Computed values

| compound | space group | system | method | remark | result |
|---|---|---|---|---|---|
| monoclinic zirconia | No. 14 | C_O | HSE | the host may rearrange around C_O(+4) | defect magnetic moment μ in the q = +4 state 0 μB |
| HZO | No. 7 | Al_Hf-Si_Hf associate, an ordered alloy | HSE | the host may rearrange around Al_Hf–Si_Hf(+2); another spin is within 0.1 eV | defect magnetic moment μ in the q = +2 state 3 μB |